Simulation summary

crystal, symmetry, method, remark, result, measured
La5Si3O, I4/mcm, r²SCAN, -, density ρ 5.61 g/cm³, -
ZrIr3Si2, C2/m, r²SCAN+rVV10, -, density ρ 13.11 g/cm³; energy above the convex hull of competing phases 73 meV atom⁻¹; atomization energy per atom 7.30 eV per atom; D(EF) 0.46 per eV per atom, -
"a-Al–Hf–O–N (34.7 at.% Al, 7.1 at.% Hf, 41.9 at.% O and 16.3 at.% N)", -, r²SCAN+rVV10, a learned potential made the glass, density ρ 4.616 g/cm³; Young's modulus 181.501 GPa; mean cation coordination number 4.659; bond length averaged over all bonds 1.900 Å; energy of formation -2.723 eV per atom, -
Hf15Ge16Bi, Cm, r²SCAN, -, density ρ 11.28 g/cm³; energy above the convex hull of competing phases 105 meV atom⁻¹; atomization energy per atom 5.54 eV per atom; D(EF) 0.23 per eV per atom, -
quadruple perovskite CaCu3Mn4O12, Im-3, r²SCAN, -, density ρ 5.76 g/cm³; energy above the convex hull of competing phases -5 meV atom⁻¹; atomization energy per atom 4.85 eV per atom, -
Mg3B7O13S, I-4c2, r²SCAN, -, density ρ 2.95 g/cm³, -
Ag2HgSbTe4, I-42m, r²SCAN, -, density ρ 6.257 g/cm³; average nearest-neighbor distance 2.803 Å; lattice constant a 6.569 Å; c-axis lattice parameter 12.89 Å; average nearest-neighbor distance at the 4-coordinate Hg site 2.863 Å, -
ordered FePd2Se0.5S1.5, Cm, GGA-PBEsol, -, density ρ 8.358 g/cm³; average nearest-neighbor distance 2.255 Å; lattice constant a 11.52 Å; b 4.952 Å; c-axis lattice parameter 5.688 Å; β angle of the conventional unit cell 119.3 °, -
YCuGa2Al4, P4/mmm, GGA-PBEsol, -, density ρ 4.748 g/cm³; average nearest-neighbor distance 2.546 Å; lattice constant a 4.174 Å; c-axis lattice parameter 8.028 Å; average nearest-neighbor distance at the 8-coordinate Cu site 2.487 Å, -
SmRh2Si2, I4/mmm, r²SCAN, -, density ρ 8.24 g/cm³; energy above the convex hull of competing phases -94 meV atom⁻¹; D(EF) 0.46 per eV per atom, -
FeNi4, I4/m, r²SCAN, -, density ρ 8.95 g/cm³; energy above the convex hull of competing phases 44 meV atom⁻¹; atomization energy per atom 4.72 eV per atom; D(EF) 1.01 per eV per atom, "Fe0.2Ni0.8 (alloy, fcc, Fm-3m): density 8.65 g/cm³ (298 K)"
B20 RuGe, P213, GGA-PBEsol, -, density ρ 10.24 g/cm³; energy above the convex hull of competing phases 11 meV atom⁻¹, -
amorphous Hf57Al31Ti6Zr6 oxide, -, r²SCAN+rVV10, a learned potential made the glass, density ρ 7.28 g/cm³, -
amorphous Ge36Se32Te32, -, r²SCAN+rVV10, a learned potential made the glass, density ρ 4.83 g/cm³, -
Ba2Ca2Al15, R-3m, r²SCAN, -, density ρ 3.16 g/cm³; energy above the convex hull of competing phases 120 meV atom⁻¹; atomization energy per atom 3.41 eV per atom; D(EF) 0.50 per eV per atom, -
"a-Si–Ca–Al–O (14.4 at.% Si, 14 at.% Ca, 11.6 at.% Al and 60.1 at.% O)", -, r²SCAN+rVV10, a learned potential made the glass, density ρ 2.82 g/cm³, -
Mn2FeNi9, P-3m1, r²SCAN, -, density ρ 8.69 g/cm³; energy above the convex hull of competing phases -2 meV atom⁻¹; atomization energy per atom 4.61 eV per atom; D(EF) 0.41 per eV per atom, -
a-GeTeSe (atomic ratio Ge:Te:Se = 39:33:28), -, r²SCAN+rVV10, a learned potential made the glass, density ρ 5.029 g/cm³; Young's modulus 23.048 GPa; mean coordination number (MCN) 2.777; bond length averaged over all bonds 2.545 Å; energy of formation -0.058 eV per atom, -
Ba16Co15VO48, P-1, r²SCAN+U, -, density ρ 6.07 g/cm³; energy above the convex hull of competing phases 19 meV atom⁻¹, -
ordered Ag2Mg0.875Cd0.125GeO4, I-4, r²SCAN, -, density ρ 5.79 g/cm³; energy above the convex hull of competing phases 47 meV atom⁻¹; atomization energy per atom 4.23 eV per atom, -
K3TaNb2(BO3)6, P-1, r²SCAN, -, density ρ 3.70 g/cm³; energy above the convex hull of competing phases 18 meV atom⁻¹; atomization energy per atom 6.43 eV per atom, -
Tl2Cu3Se4, Fmmm, GGA-PBEsol, -, density ρ 7.817 g/cm³; average nearest-neighbor distance 2.565 Å; lattice constant a 6.020 Å; b 10.86 Å; c-axis lattice parameter 11.89 Å; average nearest-neighbor distance at the 4-coordinate Cu site 2.417 Å, -
PbTe2, Pa-3, r²SCAN, -, density ρ 6.61 g/cm³; atomization energy per atom 2.74 eV per atom, -
SrPtCu, P-6m2, r²SCAN, -, density ρ 8.564 g/cm³; average nearest-neighbor distance 2.730 Å; lattice constant a 4.276 Å; c-axis lattice parameter 4.240 Å; average nearest-neighbor distance at the 3-coordinate Cu site 2.469 Å, -
"a-Si–Ca–Ti–O (20.9 at.% Si, 14.1 at.% Ca, 3 at.% Ti and 62 at.% O)", -, r²SCAN+rVV10, a learned potential made the glass, density ρ 2.759 g/cm³; Young's modulus 69.285 GPa; mean cation coordination number 4.881; bond length averaged over all bonds 2.009 Å; energy of formation -3.171 eV per atom, -
GaWMoO6, Pc, r²SCAN+U, -, density ρ 7.51 g/cm³, -
NiFe2Se3, R-3c, r²SCAN+rVV10, -, density ρ 6.58 g/cm³; energy above the convex hull of competing phases 102 meV atom⁻¹; atomization energy per atom 4.07 eV per atom; D(EF) 0.31 per eV per atom, -
MgAu3Al5, Imm2, GGA-PBEsol, -, density ρ 7.47 g/cm³; energy above the convex hull of competing phases 26 meV atom⁻¹; D(EF) 0.33 per eV per atom, -
BaZn2O3, Immm, r²SCAN, -, density ρ 6.59 g/cm³; energy above the convex hull of competing phases 23 meV atom⁻¹; atomization energy per atom 4.28 eV per atom, -
La2Fe3Sn5, I-42m, r²SCAN, -, density ρ 7.62 g/cm³; energy above the convex hull of competing phases 258 meV atom⁻¹; atomization energy per atom 4.01 eV per atom; D(EF) 0.41 per eV per atom, -
ScTi9N9, P-1, r²SCAN, -, density ρ 5.20 g/cm³; energy above the convex hull of competing phases 18 meV atom⁻¹; atomization energy per atom 6.59 eV per atom; D(EF) 0.40 per eV per atom, -
Ba3LaTi4O12, R32, r²SCAN, -, density ρ 6.16 g/cm³; energy above the convex hull of competing phases 5 meV atom⁻¹; atomization energy per atom 6.60 eV per atom; D(EF) 0.24 per eV per atom, -